{"formula": "SrFe2OS2", "sg": "Pmmn", "xc": "DFT (r2SCAN)", "averaged Sr self-IFC [N/m]": 83, "averaged Fe self-IFC [N/m]": 156, "averaged O self-IFC [N/m]": 173, "averaged S self-IFC [N/m]": 120}
{"formula": "Hg₃BaSb", "sg": "I4mm, #107", "xc": "r2SCAN+rVV10", "wavelength of the reflectance dip [nm]": 410, "R at the reflectance dip [%]": 48}
{"formula": "BiHgLi₂", "sg": "F-43m, #216", "xc": "G0W0 from r2SCAN", "quasiparticle band narrowing at the Fermi energy (G₀W₀ on top of r²SCAN) [%]": 1, "G0W0 occupied bandwidth (r2SCAN starting point) [eV]": 6.15, "Z(E_F) from r2SCAN-based G0W0": 0.727}
{"formula": "Mg5Ni3O8", "sg": "R-3m", "case": "at 300 K", "xc": "r2SCAN+U", "heat-carrier mean free path (median) [nm]": 82, "median group velocity of heat-carrying phonons [km/s]": 4.8, "median lifetime of the phonons responsible for heat conduction [ps]": 17}
{"formula": "PtTeS/PtTeSe vdW heterojunction", "xc": "r2SCAN+rVV10", "interlayer binding energy per unit area [meV/Å^2]": 15.65, "interfacial distance [angstrom]": 3.196, "interface dipole barrier [eV]": 0.201}
{"formula": "Ag2CuSiSTe3", "sg": "Cm", "xc": "PET-MAD-S 1.6 (machine-learned potential)", "lowest ω_opt(Γ) (< 0 if imaginary) [1/cm]": 35.34}
{"formula": "cesium triiodide", "sg": "R-3m, #166", "xc": "DFT (PBEsol)", "lowest ω_opt(Γ) (< 0 if imaginary) [1/cm]": 33.80, "average high-frequency dielectric constant": 4.655, "directionally averaged long-wavelength refractive index": 2.158, "birefringence Δn (n_e − n_o)": 0.816}
{"formula": "LZC", "sg": "R-3, #148", "xc": "r2SCAN+rVV10 shifted to the HSE06 gap", "RI (long-wavelength limit)": 1.85, "high-frequency dielectric constant ε_∞": 3.41, "n at 589 nm": 1.89, "Δn(λ → ∞)": 0.028, "birefringence at 589 nm": 0.030, "V-number": 27}
{"formula": "Mo₃TiS₆Te₂", "sg": "P3m1, #156", "case": "ε_biax = +1.6% in the (0001) plane, all other strains zero", "xc": "r2SCAN+D3(BJ)", "near-Fermi-level density of states (DOS, window half-width ≈ 0.4 eV) [states/eV per atom]": 0.229, "energy difference ΔE with respect to the unstrained lattice [meV atom⁻¹]": 6.710, "mean in-plane stress σ_∥ (positive = tensile) [GPa]": 3.482}
{"formula": "YCo4Zn", "sg": "F-43m", "xc": "DFT (r2SCAN)", "E_form [eV/atom]": -0.07}
{"formula": "film of orthorhombic KAuO₂(011) on rock-salt MgO(100), lattice match 2", "xc": "r2SCAN+rVV10", "interface separation energy [J/m^2]": 0.725, "shortest nearest-neighbour distance across the interface [angstrom]": 2.14, "potential step due to the interface dipole [eV]": -0.395}
{"formula": "CeH₂Cl₆", "sg": "C2/c, #15", "xc": "r2SCAN+rVV10", "energy separation between the two highest valence bands [eV]": 0.00}
{"formula": "Ru₂Sc₃Ge₃", "sg": "Cmcm, #63", "xc": "DFT (r2SCAN)", "bare Drude plasma energy [eV]": 2.20, "minimum Drude plasma frequency over polarization directions [eV]": 1.56, "first (lowest) plasmon energy [eV]": 17.80, "solar absorptance at zero transmittance [%]": 50, "VLT (10 nm film) [%]": 28, "bandwidth of hyperbolic dispersion [eV]": 0.00}
{"formula": "magnesium selenate", "sg": "Pnma, #62", "case": "O-site vacancy, Wyckoff 4c, x = 0.12, y = 0.25, z = 0.79", "xc": "DD-RSH-CAM", "remark": "further charges may be stable", "(1+/0) charge transition level above the VBM [eV]": 3.10, "donor ionization energy (1+/0) [eV]": 5.35}
{"formula": "ScCuBi₂Se₅", "sg": "Cmc2₁, #36", "xc": "r2SCAN+rVV10", "n(Bi 6s) per atom summed over filled states": 1.9, "mean energy of the filled bismuth 6s states measured from the valence band edge [eV]": -10.95, "n(Bi 6p) per atom summed over filled states": 2.3, "n(Cu 3d) per atom summed over filled states": 9.7, "mean energy of the filled copper 3d states measured from the valence band edge [eV]": -2.09, "n(Sc 3d) per atom summed over filled states": 1.7}
{"formula": "calcium indate", "sg": "Pnma, #62", "xc": "r2SCAN shifted to the HSE06 gap", "RI (long-wavelength limit)": 1.97, "high-frequency dielectric constant ε_∞": 3.89, "n at 589 nm": 2.02, "Δn(λ → ∞)": 0.028, "birefringence at 589 nm": 0.026, "V-number": 30}
{"formula": "SrCoRuP2", "sg": "I-4m2", "xc": "DFT (r2SCAN)", "plasma energy ħω_p [eV]": 3.44, "RMS Fermi velocity [×10⁵ m/s]": 4.82, "product of electrical resistivity ρ and carrier mean free path λ [×10⁻¹⁶ Ω m²]": 21.7, "minimum unscreened plasma frequency [eV]": 2.04, "maximum plasma energy ħω_p [eV]": 3.96, "ρ_0λ along the best axis [×10⁻¹⁶ Ω m²]": 16.8}
{"formula": "OsV₅", "sg": "Cmmm, #65", "xc": "optPBE-vdW", "average volume per atom [A^3/atom]": 13.5}
{"formula": "CsVSe2S", "sg": "P-1", "xc": "r2SCAN+rVV10", "E above hull [meV atom⁻¹]": 4, "cohesive energy (E_coh) [eV/atom]": 3.96, "D_calc [g/cc]": 4.33}
{"formula": "NaTaN2", "sg": "R-3m", "xc": "DFT (PBEsol)", "calculated E_g (direct) [eV]": 1.890}
{"formula": "TaRuRhIr", "sg": "Pmmm", "xc": "DFT (r2SCAN)", "interband ε_2 at 0.5 eV": 48, "interband ε_2 at 0.75 eV": 34, "interband ε_2 at 1 eV": 29, "interband ε_2 at 1.25 eV": 34, "interband ε_2 at 1.5 eV": 28, "interband ε_2 at 2 eV": 28}
{"formula": "NpNaCs₂Cl₆", "sg": "I4/m, #87", "xc": "r2SCAN+rVV10", "magnitude of the Np spin magnetic moment with spin-orbit coupling [Bohr magnetons]": 3.54, "total spin magnetic moment with spin-orbit coupling [μB per formula unit]": 3.88}
{"formula": "hafnium tungstate", "sg": "P-3m1, #164", "xc": "DFT (LDA)", "remark": "doubtful: it relaxed to a cell whose proportions differ from the given one's by over 8%", "E_form [eV/atom]": -2.74}
{"formula": "HfCuCsTe₂Se", "sg": "P2₁/m, #11", "xc": "r2SCAN+rVV10", "V_zz(Se) [×10²¹ V/m²]": -4.61, "selenium electric field gradient (EFG) asymmetry parameter": 0.31}
{"formula": "scandium tellurite", "sg": "P2₁/c, #14", "xc": "DFT (r2SCAN)", "minimum Te–O interatomic distance [angstrom]": 1.87, "minimum Sc–O interatomic distance [angstrom]": 2.03}
{"formula": "lanthanum titanium oxynitride", "sg": "I2₁2₁2₁, #24", "xc": "DFT (r2SCAN)", "band-gap shift per unit pressure [meV/GPa]": 3.6, "calculated band-gap deformation potential dE_g/d ln V [eV]": -0.72, "calculated rate of change of the minimum vertical gap with the natural logarithm of volume [eV]": -0.63, "K [GPa]": 199}
{"formula": "BePb4SSe4", "sg": "R3m", "xc": "optB88-vdW", "remark": "doubtful: it includes the strain energy of another functional's geometry", "E_form [eV/atom]": -0.42}
{"formula": "GaFe₂La", "sg": "Pmma, #51", "xc": "r2SCAN + SOC", "spin magnetization [T]": 0.66}
{"formula": "La₂MgSiO₆", "sg": "R-3, #148", "xc": "DFT (r2SCAN)", "bulk modulus K [GPa]": 183}
{"formula": "Ru₂FeNb₃Ti₆", "sg": "Cmmm, #65", "case": "-4.5% [100] uniaxial strain, lateral dimensions fixed", "xc": "DFT (r2SCAN)", "near-Fermi-level density of states (DOS, window half-width ≈ 0.4 eV) [states/eV per atom]": 0.742, "tension-positive uniaxial stress [GPa]": -12.01}
{"formula": "PdLaKO₃", "sg": "C2/m, #12", "xc": "DFT (r2SCAN)", "V_zz(K) [×10²¹ V/m²]": -0.94, "potassium electric field gradient (EFG) asymmetry parameter": 0.08, "K quadrupolar coupling constant C_Q (absolute value) [MHz]": 1.37, "K NQR frequency ν_NQR (highest line) [MHz]": 0.683, "V_zz(La) [×10²¹ V/m²]": 5.47, "lanthanum electric field gradient (EFG) asymmetry parameter": 0.96}
{"formula": "Pb₇In₈Sr₂₁", "sg": "Fm-3m, #225", "xc": "DFT (r2SCAN)", "C11 [GPa]": 48.0, "C12 [GPa]": 20.2, "C44 [GPa]": 19.8}